{"formula": "ScZrNiPt intermetallic", "sg": "F-43m, no. 216", "xc": "DFT-r2SCAN", "plasma frequency [eV]": 5.07, "rms band velocity at the Fermi level [×10⁵ m/s]": 4.70, "electrical resistivity times electron MFP [×10⁻¹⁶ Ω m²]": 9.27}
{"formula": "YCo2Ga3 intermetallic", "sg": "Cmcm, no. 63", "xc": "DFT-r2SCAN", "plasma frequency [eV]": 2.74, "rms band velocity at the Fermi level [×10⁵ m/s]": 2.94, "electrical resistivity times electron MFP [×10⁻¹⁶ Ω m²]": 20.3, "ħω_p,min [eV]": 2.63, "plasma frequency along the direction where it is highest [eV]": 2.83, "resistivity × MFP along the best axis [×10⁻¹⁶ Ω m²]": 17.6}
{"formula": "SrMg2Cu2 intermetallic", "sg": "I4/mmm, no. 139", "xc": "DFT-r2SCAN", "plasma frequency [eV]": 5.83, "rms band velocity at the Fermi level [×10⁵ m/s]": 7.32, "electrical resistivity times electron MFP [×10⁻¹⁶ Ω m²]": 11.9, "ħω_p,min [eV]": 5.80, "plasma frequency along the direction where it is highest [eV]": 5.87, "resistivity × MFP along the best axis [×10⁻¹⁶ Ω m²]": 11.7}
{"formula": "LaNiGa6 intermetallic", "sg": "P4/mmm, no. 123", "xc": "DFT-r2SCAN", "plasma frequency [eV]": 4.87, "rms band velocity at the Fermi level [×10⁵ m/s]": 8.25, "electrical resistivity times electron MFP [×10⁻¹⁶ Ω m²]": 18.2, "ħω_p,min [eV]": 3.59, "plasma frequency along the direction where it is highest [eV]": 5.40, "resistivity × MFP along the best axis [×10⁻¹⁶ Ω m²]": 15.1}
{"formula": "La4AsTe2Se", "sg": "P2/m, no. 10", "xc": "r2SCAN+rVV10", "plasma frequency [eV]": 3.06, "rms band velocity at the Fermi level [×10⁵ m/s]": 5.00, "electrical resistivity times electron MFP [×10⁻¹⁶ Ω m²]": 27.7, "ħω_p,min [eV]": 2.60, "plasma frequency along the direction where it is highest [eV]": 3.35, "resistivity × MFP along the best axis [×10⁻¹⁶ Ω m²]": 23.5}
{"formula": "In2Au2Pd2ZrHf", "sg": "P-4m2, no. 115", "xc": "DFT-r2SCAN", "plasma frequency [eV]": 4.97, "rms band velocity at the Fermi level [×10⁵ m/s]": 6.68, "electrical resistivity times electron MFP [×10⁻¹⁶ Ω m²]": 13.8, "ħω_p,min [eV]": 4.96, "plasma frequency along the direction where it is highest [eV]": 4.99, "resistivity × MFP along the best axis [×10⁻¹⁶ Ω m²]": 13.8}
{"formula": "YRhBi intermetallic", "sg": "P-62m, no. 189", "xc": "DFT-r2SCAN", "plasma frequency [eV]": 2.29, "rms band velocity at the Fermi level [×10⁵ m/s]": 2.93, "electrical resistivity times electron MFP [×10⁻¹⁶ Ω m²]": 30.4, "ħω_p,min [eV]": 1.98, "plasma frequency along the direction where it is highest [eV]": 2.81, "resistivity × MFP along the best axis [×10⁻¹⁶ Ω m²]": 20.5}
{"formula": "MnCoB", "sg": "Pnma", "xc": "DFT-r2SCAN", "plasma frequency [eV]": 3.87, "rms band velocity at the Fermi level [×10⁵ m/s]": 3.37, "electrical resistivity times electron MFP [×10⁻¹⁶ Ω m²]": 13.0, "ħω_p,min [eV]": 3.16, "plasma frequency along the direction where it is highest [eV]": 4.19, "resistivity × MFP along the best axis [×10⁻¹⁶ Ω m²]": 10.7}
{"formula": "ordered Ti2In2.5Al0.5", "sg": "P4/m, no. 83", "xc": "DFT-r2SCAN", "plasma frequency [eV]": 2.55, "rms band velocity at the Fermi level [×10⁵ m/s]": 3.02, "electrical resistivity times electron MFP [×10⁻¹⁶ Ω m²]": 25.0, "ħω_p,min [eV]": 1.76, "plasma frequency along the direction where it is highest [eV]": 2.86, "resistivity × MFP along the best axis [×10⁻¹⁶ Ω m²]": 20.9}
{"formula": "Zr4Ni3Pt intermetallic", "sg": "Pmm2, no. 25", "xc": "DFT-r2SCAN", "plasma frequency [eV]": 3.50, "rms band velocity at the Fermi level [×10⁵ m/s]": 4.14, "electrical resistivity times electron MFP [×10⁻¹⁶ Ω m²]": 17.4, "ħω_p,min [eV]": 3.11, "plasma frequency along the direction where it is highest [eV]": 4.14, "resistivity × MFP along the best axis [×10⁻¹⁶ Ω m²]": 12.4}
{"formula": "Ti12In3Sn intermetallic", "sg": "Pmmm, no. 47", "xc": "DFT-r2SCAN", "plasma frequency [eV]": 2.66, "rms band velocity at the Fermi level [×10⁵ m/s]": 2.34, "electrical resistivity times electron MFP [×10⁻¹⁶ Ω m²]": 17.4, "ħω_p,min [eV]": 2.55, "plasma frequency along the direction where it is highest [eV]": 2.73, "resistivity × MFP along the best axis [×10⁻¹⁶ Ω m²]": 16.4}
{"formula": "Ti2ZnGa3 intermetallic", "sg": "Cmmm, no. 65", "xc": "DFT-r2SCAN", "plasma frequency [eV]": 4.45, "rms band velocity at the Fermi level [×10⁵ m/s]": 5.22, "electrical resistivity times electron MFP [×10⁻¹⁶ Ω m²]": 13.5, "ħω_p,min [eV]": 3.78, "plasma frequency along the direction where it is highest [eV]": 5.20, "resistivity × MFP along the best axis [×10⁻¹⁶ Ω m²]": 9.89}
{"formula": "YNi5Zn7 intermetallic", "sg": "Imm2, no. 44", "xc": "DFT-r2SCAN", "plasma frequency [eV]": 4.44, "rms band velocity at the Fermi level [×10⁵ m/s]": 4.76, "electrical resistivity times electron MFP [×10⁻¹⁶ Ω m²]": 12.9, "ħω_p,min [eV]": 3.09, "plasma frequency along the direction where it is highest [eV]": 5.89, "resistivity × MFP along the best axis [×10⁻¹⁶ Ω m²]": 7.81}
{"formula": "Sc4GeSe2", "sg": "Cmcm", "xc": "DFT-r2SCAN", "plasma frequency [eV]": 2.26, "rms band velocity at the Fermi level [×10⁵ m/s]": 2.48, "electrical resistivity times electron MFP [×10⁻¹⁶ Ω m²]": 26.0, "ħω_p,min [eV]": 1.73, "plasma frequency along the direction where it is highest [eV]": 2.53, "resistivity × MFP along the best axis [×10⁻¹⁶ Ω m²]": 21.3}
{"formula": "Y6RuPd5 intermetallic", "sg": "Cmmm, no. 65", "xc": "DFT-r2SCAN", "plasma frequency [eV]": 5.09, "rms band velocity at the Fermi level [×10⁵ m/s]": 6.17, "electrical resistivity times electron MFP [×10⁻¹⁶ Ω m²]": 12.2, "ħω_p,min [eV]": 4.94, "plasma frequency along the direction where it is highest [eV]": 5.18, "resistivity × MFP along the best axis [×10⁻¹⁶ Ω m²]": 11.3}
{"formula": "titanium tungsten germanide Ti2WGe2", "sg": "P4/mbm, no. 127", "xc": "DFT-r2SCAN", "plasma frequency [eV]": 2.42, "rms band velocity at the Fermi level [×10⁵ m/s]": 3.40, "electrical resistivity times electron MFP [×10⁻¹⁶ Ω m²]": 30.1, "ħω_p,min [eV]": 2.37, "plasma frequency along the direction where it is highest [eV]": 2.45, "resistivity × MFP along the best axis [×10⁻¹⁶ Ω m²]": 29.1}
{"formula": "TiTa4W3 intermetallic", "sg": "Pmmm, no. 47", "xc": "DFT-r2SCAN", "plasma frequency [eV]": 5.73, "rms band velocity at the Fermi level [×10⁵ m/s]": 5.01, "electrical resistivity times electron MFP [×10⁻¹⁶ Ω m²]": 8.09, "ħω_p,min [eV]": 4.47, "plasma frequency along the direction where it is highest [eV]": 7.08, "resistivity × MFP along the best axis [×10⁻¹⁶ Ω m²]": 5.26}
{"formula": "yttrium palladium germanide Y4PdGe3", "sg": "Pmm2, no. 25", "xc": "DFT-r2SCAN", "plasma frequency [eV]": 2.75, "rms band velocity at the Fermi level [×10⁵ m/s]": 3.11, "electrical resistivity times electron MFP [×10⁻¹⁶ Ω m²]": 23.9, "ħω_p,min [eV]": 1.62, "plasma frequency along the direction where it is highest [eV]": 3.67, "resistivity × MFP along the best axis [×10⁻¹⁶ Ω m²]": 16.1}
{"formula": "Y4Ru2Zn", "sg": "R-3m", "xc": "DFT-r2SCAN", "plasma frequency [eV]": 3.86, "rms band velocity at the Fermi level [×10⁵ m/s]": 4.56, "electrical resistivity times electron MFP [×10⁻¹⁶ Ω m²]": 15.7, "ħω_p,min [eV]": 3.45, "plasma frequency along the direction where it is highest [eV]": 4.05, "resistivity × MFP along the best axis [×10⁻¹⁶ Ω m²]": 14.4}
{"formula": "yttrium nickel antimonide Y6Ni2Sb", "sg": "Immm, no. 71", "xc": "DFT-r2SCAN", "plasma frequency [eV]": 1.47, "rms band velocity at the Fermi level [×10⁵ m/s]": 1.58, "electrical resistivity times electron MFP [×10⁻¹⁶ Ω m²]": 39.5, "ħω_p,min [eV]": 1.42, "plasma frequency along the direction where it is highest [eV]": 1.52, "resistivity × MFP along the best axis [×10⁻¹⁶ Ω m²]": 36.9}
{"formula": "Ca2YMgS4", "sg": "P2/m", "xc": "DFT-r2SCAN", "plasma frequency [eV]": 3.53, "rms band velocity at the Fermi level [×10⁵ m/s]": 6.66, "electrical resistivity times electron MFP [×10⁻¹⁶ Ω m²]": 26.5, "ħω_p,min [eV]": 3.16, "plasma frequency along the direction where it is highest [eV]": 3.88, "resistivity × MFP along the best axis [×10⁻¹⁶ Ω m²]": 23.5}
{"formula": "PaSc2Co2 intermetallic", "sg": "Immm, no. 71", "xc": "DFT-r2SCAN", "plasma frequency [eV]": 3.68, "rms band velocity at the Fermi level [×10⁵ m/s]": 3.23, "electrical resistivity times electron MFP [×10⁻¹⁶ Ω m²]": 12.8, "ħω_p,min [eV]": 1.85, "plasma frequency along the direction where it is highest [eV]": 4.54, "resistivity × MFP along the best axis [×10⁻¹⁶ Ω m²]": 8.25}
{"formula": "yttrium hafnium indium nitride Y2Hf4In3N3", "sg": "C2/c, no. 15", "xc": "DFT-r2SCAN", "plasma frequency [eV]": 2.95, "rms band velocity at the Fermi level [×10⁵ m/s]": 4.31, "electrical resistivity times electron MFP [×10⁻¹⁶ Ω m²]": 26.4, "ħω_p,min [eV]": 1.55, "plasma frequency along the direction where it is highest [eV]": 3.61, "resistivity × MFP along the best axis [×10⁻¹⁶ Ω m²]": 18.4}
{"formula": "Fe5Ni4 intermetallic", "sg": "I4/mmm, no. 139", "xc": "DFT-r2SCAN", "plasma frequency [eV]": 6.39, "rms band velocity at the Fermi level [×10⁵ m/s]": 4.86, "electrical resistivity times electron MFP [×10⁻¹⁶ Ω m²]": 8.49, "ħω_p,min [eV]": 6.31, "plasma frequency along the direction where it is highest [eV]": 6.54, "resistivity × MFP along the best axis [×10⁻¹⁶ Ω m²]": 5.90}
{"formula": "gold niobium selenide AuNbSe2", "sg": "P63/mmc, no. 194", "xc": "DFT-r2SCAN", "plasma frequency [eV]": 0.98, "rms band velocity at the Fermi level [×10⁵ m/s]": 2.70, "electrical resistivity times electron MFP [×10⁻¹⁶ Ω m²]": 152}
{"formula": "PdPtGe4", "sg": "Pnc2", "xc": "DFT-r2SCAN", "plasma frequency [eV]": 3.73, "rms band velocity at the Fermi level [×10⁵ m/s]": 6.18, "electrical resistivity times electron MFP [×10⁻¹⁶ Ω m²]": 23.3, "ħω_p,min [eV]": 3.06, "plasma frequency along the direction where it is highest [eV]": 4.19, "resistivity × MFP along the best axis [×10⁻¹⁶ Ω m²]": 19.0}
{"formula": "Ag2TeSe2", "sg": "C2/m, no. 12", "xc": "r2SCAN+rVV10", "plasma frequency [eV]": 3.17, "rms band velocity at the Fermi level [×10⁵ m/s]": 6.61, "electrical resistivity times electron MFP [×10⁻¹⁶ Ω m²]": 34.3, "ħω_p,min [eV]": 1.92, "plasma frequency along the direction where it is highest [eV]": 3.84, "resistivity × MFP along the best axis [×10⁻¹⁶ Ω m²]": 25.7}
{"formula": "TiRhPt2 intermetallic", "sg": "P4/mmm, no. 123", "xc": "DFT-r2SCAN", "plasma frequency [eV]": 4.59, "rms band velocity at the Fermi level [×10⁵ m/s]": 4.25, "electrical resistivity times electron MFP [×10⁻¹⁶ Ω m²]": 10.9, "ħω_p,min [eV]": 4.48, "plasma frequency along the direction where it is highest [eV]": 4.81, "resistivity × MFP along the best axis [×10⁻¹⁶ Ω m²]": 9.76}
{"formula": "FeNi4Rh4 intermetallic", "sg": "I4/mmm, no. 139", "xc": "DFT-r2SCAN", "plasma frequency [eV]": 4.56, "rms band velocity at the Fermi level [×10⁵ m/s]": 3.21, "electrical resistivity times electron MFP [×10⁻¹⁶ Ω m²]": 9.20, "ħω_p,min [eV]": 4.28, "plasma frequency along the direction where it is highest [eV]": 5.07, "resistivity × MFP along the best axis [×10⁻¹⁶ Ω m²]": 7.01}
{"formula": "HfRhAu intermetallic", "sg": "P4/nmm, no. 129", "xc": "DFT-r2SCAN", "plasma frequency [eV]": 4.49, "rms band velocity at the Fermi level [×10⁵ m/s]": 5.26, "electrical resistivity times electron MFP [×10⁻¹⁶ Ω m²]": 13.7, "ħω_p,min [eV]": 3.48, "plasma frequency along the direction where it is highest [eV]": 4.91, "resistivity × MFP along the best axis [×10⁻¹⁶ Ω m²]": 11.9}
{"formula": "yttrium palladium platinum silicide YPdPtSi2", "sg": "P4/nmm, no. 129", "xc": "DFT-r2SCAN", "plasma frequency [eV]": 5.01, "rms band velocity at the Fermi level [×10⁵ m/s]": 6.22, "electrical resistivity times electron MFP [×10⁻¹⁶ Ω m²]": 12.7, "ħω_p,min [eV]": 3.73, "plasma frequency along the direction where it is highest [eV]": 5.54, "resistivity × MFP along the best axis [×10⁻¹⁶ Ω m²]": 10.6}
{"formula": "vanadium tungsten silicide VWSi4", "sg": "C2/m, no. 12", "xc": "DFT-r2SCAN", "plasma frequency [eV]": 3.83, "rms band velocity at the Fermi level [×10⁵ m/s]": 4.83, "electrical resistivity times electron MFP [×10⁻¹⁶ Ω m²]": 16.8, "ħω_p,min [eV]": 2.91, "plasma frequency along the direction where it is highest [eV]": 4.32, "resistivity × MFP along the best axis [×10⁻¹⁶ Ω m²]": 13.8}